According to r²SCAN with HSE06 band edges, Ni substituting for Zn (NiZn) in ZnAl2GeN4 (I-42m, No. 121) (remark: further charges may be stable) has a 0–0 transition energy for electron capture starting from charge state +1 of 2.80 eV, a reorganization energy for electron capture by the q = +1 defect of 0.44 eV, a mean phonon energy ħω for electron capture at q = +1 of 80 meV, a lower-bound estimate of the Huang–Rhys parameter S for electron trapping in charge state +1 of 5.5, a classical nonradiative multiphonon (NMP) barrier for electron capture in charge state +1 of 3.18 eV and a luminescence peak if a centre of charge +1 captures an electron radiatively of 2.36 eV.
According to r²SCAN with HSE06 band edges, Cl on O's site in ZnC2O4 (P21/c) (site 4e at 0.2 0.2 0.82) has a zero-phonon line (ZPL) for hole capture at q = 0 of 3.10 eV, a Franck–Condon relaxation energy on hole trapping by the 0 charge state of 1.19 eV, an average phonon energy for hole capture in charge state 0 of 140 meV, a classical barrier height Eb for nonradiative h⁺ capture at q = 0 of 0.77 eV and a vertical emission energy for radiative hole capture by the 0 state of 1.91 eV.
According to r²SCAN with HSE06 band edges, Zn vacancy in MgZnO2 (Pmc21) (remark: further charges may be stable) has a 0–0 transition energy for electron capture starting from charge state -1 of 1.53 eV, a reorganization energy for electron capture by the q = -1 defect of 0.88 eV, a mean phonon energy ħω for electron capture at q = -1 of 56 meV, a lower-bound estimate of the Huang–Rhys parameter S for electron trapping in charge state -1 of 15.8, a classical nonradiative multiphonon (NMP) barrier for electron capture in charge state -1 of 0.12 eV and a luminescence peak if a centre of charge -1 captures an electron radiatively of 0.65 eV.
According to DD-RSH-CAM, a C interstitial (C_i) in h-boron nitride has a 0–0 transition energy for electron capture starting from charge state 0 of 3.78 eV, a mean phonon energy ħω for electron capture at q = 0 of 127 meV, a luminescence peak if a centre of charge 0 captures an electron radiatively of 3.06 eV and a luminescence band width at 300 K for capture of an electron by the defect with charge 0 of 0.71 eV.
According to r²SCAN+rVV10 with HSE06 band edges, Rb on the Ac site (RbAc) in Rb3Ac2BiS6 (C2/m, No. 12) (remark: further charges may be stable) has a 0–0 transition energy for electron capture starting from charge state -1 of 2.93 eV, a reorganization energy for electron capture by the q = -1 defect of 0.71 eV, a mean phonon energy ħω for electron capture at q = -1 of 19 meV, a lower-bound estimate of the Huang–Rhys parameter S for electron trapping in charge state -1 of 38.0, a classical nonradiative multiphonon (NMP) barrier for electron capture in charge state -1 of 1.75 eV and a luminescence peak if a centre of charge -1 captures an electron radiatively of 2.22 eV.
At the r²SCAN with HSE06 band edges level, a missing S atom (VS) in ordered ZnSe0.25S0.75 (P-43m, No. 215) shows a 0–0 transition energy for electron capture starting from charge state +1 of 1.87 eV, a reorganization energy for electron capture by the q = +1 defect of 1.16 eV, a mean phonon energy ħω for electron capture at q = +1 of 16 meV, a lower-bound estimate of the Huang–Rhys parameter S for electron trapping in charge state +1 of 73.1, a classical nonradiative multiphonon (NMP) barrier for electron capture in charge state +1 of 0.11 eV and a luminescence peak if a centre of charge +1 captures an electron radiatively of 0.71 eV.
At the r²SCAN with HSE06 band edges level, Cl substituting for F (ClF) in lithium tetrafluoroaurate (LiAuF4) (C2/c, No. 15) (site 8f at 0.13 0.34 0.18) shows a 0–0 transition energy for electron capture starting from charge state +1 of 3.25 eV, a reorganization energy for electron capture by the q = +1 defect of 0.79 eV, a mean phonon energy ħω for electron capture at q = +1 of 41 meV, a lower-bound estimate of the Huang–Rhys parameter S for electron trapping in charge state +1 of 19.2, a classical nonradiative multiphonon (NMP) barrier for electron capture in charge state +1 of 1.90 eV and a luminescence peak if a centre of charge +1 captures an electron radiatively of 2.45 eV.
At the r²SCAN with HSE06 band edges level, a Sr interstitial (Sr_i) in Sr2TeF2 (I4/mmm, No. 139) (remark: further charges may be stable) shows a zero-phonon line (ZPL) for hole capture at q = +1 of 2.00 eV, a Franck–Condon relaxation energy on hole trapping by the +1 charge state of 0.92 eV, an average phonon energy for hole capture in charge state +1 of 13 meV, a lower bound on the Huang–Rhys factor S for hole capture in charge state +1 of 71.6, a classical barrier height Eb for nonradiative h⁺ capture at q = +1 of 0.31 eV and a vertical emission energy for radiative hole capture by the +1 state of 1.07 eV.
At the r²SCAN with HSE06 band edges level, Nb on Ti's site in geikielite (MgTiO3) (R-3) shows a zero-phonon line (ZPL) for hole capture at q = 0 of 4.36 eV, a Franck–Condon relaxation energy on hole trapping by the 0 charge state of 0.96 eV, an average phonon energy for hole capture in charge state 0 of 72 meV, a lower bound on the Huang–Rhys factor S for hole capture in charge state 0 of 13.3, a classical barrier height Eb for nonradiative h⁺ capture at q = 0 of 3.01 eV and a vertical emission energy for radiative hole capture by the 0 state of 3.40 eV.
According to r²SCAN with HSE06 band edges, Ti substituting for Zr (TiZr) in ordered Hf0.5Zr0.5O2 (Cmmm, No. 65) has a zero-phonon line (ZPL) for hole capture at q = -1 of 3.84 eV, a Franck–Condon relaxation energy on hole trapping by the -1 charge state of 1.10 eV, an average phonon energy for hole capture in charge state -1 of 74 meV, a lower bound on the Huang–Rhys factor S for hole capture in charge state -1 of 14.9, a classical barrier height Eb for nonradiative h⁺ capture at q = -1 of 1.70 eV and a vertical emission energy for radiative hole capture by the -1 state of 2.74 eV.
According to r²SCAN with HSE06 band edges, Nb substituting for Hf (NbHf) in ordered Hf0.875Ti0.125O2 (P1, No. 1) (site 1a at 0.48 0.48 0.5) (remark: further charges may be stable) has a zero-phonon line (ZPL) for hole capture at q = 0 of 3.79 eV, a Franck–Condon relaxation energy on hole trapping by the 0 charge state of 0.60 eV, an average phonon energy for hole capture in charge state 0 of 73 meV, a lower bound on the Huang–Rhys factor S for hole capture in charge state 0 of 8.3, a classical barrier height Eb for nonradiative h⁺ capture at q = 0 of 4.20 eV and a vertical emission energy for radiative hole capture by the 0 state of 3.19 eV.
At the r²SCAN with HSE06 band edges level, N substituting for O (NO) in tellurium pentoxide (Te2O5) (P2_1, No. 4) (site 2a at 0.03 0.65 0.1) shows a zero-phonon line (ZPL) for hole capture at q = -1 of 1.63 eV and a classical barrier height Eb for nonradiative h⁺ capture at q = -1 of 0.09 eV.
According to r²SCAN with HSE06 band edges, Zr on the Mg site (ZrMg) in Mg6ZrO8 (Fm-3m, No. 225) (remark: The perfect crystal gains by a distortion that a defect or a carrier set off in another calculation, so it is probably unstable at 0 K, and these numbers are for the undistorted form) has a zero-phonon line (ZPL) for hole capture at q = +1 of 4.51 eV, a Franck–Condon relaxation energy on hole trapping by the +1 charge state of 1.41 eV, an average phonon energy for hole capture in charge state +1 of 66 meV, a lower bound on the Huang–Rhys factor S for hole capture in charge state +1 of 21.2 and a vertical emission energy for radiative hole capture by the +1 state of 3.10 eV.
At the r²SCAN with HSE06 band edges level, S on N's site in Hf3O3N2 (Cmcm) shows a zero-phonon line (ZPL) for hole capture at q = -1 of 3.20 eV, a Franck–Condon relaxation energy on hole trapping by the -1 charge state of 0.84 eV, an average phonon energy for hole capture in charge state -1 of 51 meV, a lower bound on the Huang–Rhys factor S for hole capture in charge state -1 of 16.5 and a vertical emission energy for radiative hole capture by the -1 state of 2.36 eV.
At the r²SCAN with HSE06 band edges level, a missing Sr atom (Va_Sr) in SrVO2(SeO3)F (Pbca, No. 61) shows a 0–0 transition energy for electron capture starting from charge state -1 of 2.70 eV, a reorganization energy for electron capture by the q = -1 defect of 0.94 eV, a mean phonon energy ħω for electron capture at q = -1 of 65 meV, a lower-bound estimate of the Huang–Rhys parameter S for electron trapping in charge state -1 of 14.6, a classical nonradiative multiphonon (NMP) barrier for electron capture in charge state -1 of 0.82 eV and a luminescence peak if a centre of charge -1 captures an electron radiatively of 1.76 eV.
At the DD-RSH-CAM level, a Ti interstitial (Ti_i) in sinoite (disilicon dinitride oxide) shows a zero-phonon line (ZPL) for hole capture at q = +1 of 4.99 eV, a Franck–Condon relaxation energy on hole trapping by the +1 charge state of 0.84 eV, an average phonon energy for hole capture in charge state +1 of 83 meV, a lower bound on the Huang–Rhys factor S for hole capture in charge state +1 of 10.1, a classical barrier height Eb for nonradiative h⁺ capture at q = +1 of 5.13 eV and a vertical emission energy for radiative hole capture by the +1 state of 4.15 eV.
According to r²SCAN+rVV10 with HSE06 band edges, a missing Cl atom (VCl) in Ca3AsCl3 (Pm-3m, No. 221) has a zero-phonon line (ZPL) for hole capture at q = 0 of 1.57 eV, a Franck–Condon relaxation energy on hole trapping by the 0 charge state of 0.68 eV, an average phonon energy for hole capture in charge state 0 of 24 meV, a lower bound on the Huang–Rhys factor S for hole capture in charge state 0 of 27.8, a classical barrier height Eb for nonradiative h⁺ capture at q = 0 of 0.29 eV and a vertical emission energy for radiative hole capture by the 0 state of 0.89 eV.
At the r²SCAN+rVV10 with HSE06 band edges level, Si substituting for Al (SiAl) in AgAlTeSe (I2_12_12_1, No. 24) shows a zero-phonon line (ZPL) for hole capture at q = -1 of 1.61 eV, a Franck–Condon relaxation energy on hole trapping by the -1 charge state of 0.69 eV, a vertical emission energy for radiative hole capture by the -1 state of 0.92 eV and a full width at half maximum of the emission band at 300 K for hole capture at charge -1 of 0.45 eV.
According to r²SCAN+rVV10 with HSE06 band edges, Ni substituting for Hf (NiHf) in Hf2TeS6 (C2/m, No. 12) has a 0–0 transition energy for electron capture starting from charge state -1 of 0.98 eV, a reorganization energy for electron capture by the q = -1 defect of 0.59 eV, a mean phonon energy ħω for electron capture at q = -1 of 29 meV, a lower-bound estimate of the Huang–Rhys parameter S for electron trapping in charge state -1 of 19.9 and a classical nonradiative multiphonon (NMP) barrier for electron capture in charge state -1 of 0.07 eV.
At the r²SCAN with HSE06 band edges level, Nb on Ti's site in TiGeO4 (Cmmm) (remark: further charges may be stable) shows a zero-phonon line (ZPL) for hole capture at q = 0 of 2.66 eV, a Franck–Condon relaxation energy on hole trapping by the 0 charge state of 0.71 eV, an average phonon energy for hole capture in charge state 0 of 77 meV, a lower bound on the Huang–Rhys factor S for hole capture in charge state 0 of 9.1, a classical barrier height Eb for nonradiative h⁺ capture at q = 0 of 1.35 eV and a vertical emission energy for radiative hole capture by the 0 state of 1.95 eV.
At the HSE level, a F interstitial (F_i) in rhombohedral aluminium trifluoride shows a 0–0 transition energy for electron capture starting from charge state 0 of 6.00 eV, a reorganization energy for electron capture by the q = 0 defect of 2.59 eV, a mean phonon energy ħω for electron capture at q = 0 of 51 meV, a lower-bound estimate of the Huang–Rhys parameter S for electron trapping in charge state 0 of 50.3, a classical nonradiative multiphonon (NMP) barrier for electron capture in charge state 0 of 1.13 eV and a luminescence peak if a centre of charge 0 captures an electron radiatively of 3.42 eV.
According to DD-RSH-CAM, N substituting for Se (NSe) in wurtz-stannite Cu2MgSiSe4 (site 2a at 0 0.7 0.34) (remark: further charges may be stable) has a 0–0 transition energy for electron capture starting from charge state 0 of 1.68 eV, a reorganization energy for electron capture by the q = 0 defect of 0.26 eV, a mean phonon energy ħω for electron capture at q = 0 of 60 meV, a classical nonradiative multiphonon (NMP) barrier for electron capture in charge state 0 of 1.94 eV, a luminescence peak if a centre of charge 0 captures an electron radiatively of 1.42 eV and a luminescence band width at 300 K for capture of an electron by the defect with charge 0 of 0.32 eV.
At the r²SCAN with HSE06 band edges level, N substituting for O (N_O) in K3VO3S (P2_1/m, No. 11) (site 2e at 0.69 0.25 0.52) (remark: further charges may be stable) shows a 0–0 transition energy for electron capture starting from charge state 0 of 2.54 eV, a reorganization energy for electron capture by the q = 0 defect of 0.94 eV, a mean phonon energy ħω for electron capture at q = 0 of 69 meV, a lower-bound estimate of the Huang–Rhys parameter S for electron trapping in charge state 0 of 13.5, a classical nonradiative multiphonon (NMP) barrier for electron capture in charge state 0 of 0.67 eV and a luminescence peak if a centre of charge 0 captures an electron radiatively of 1.59 eV.
At the HSE level, interstitial Ni in 2H-WSe2 (P63/mmc) (remark: further charges may be stable) shows a 0–0 transition energy for electron capture starting from charge state +1 of 0.96 eV, a reorganization energy for electron capture by the q = +1 defect of 0.16 eV, a mean phonon energy ħω for electron capture at q = +1 of 25 meV and a luminescence peak if a centre of charge +1 captures an electron radiatively of 0.80 eV.